Computed values

## AgCu2GaO4 (I-42m)
r²SCAN results
lowest optical phonon at the zone centre (negative if imaginary): 76.09 cm⁻¹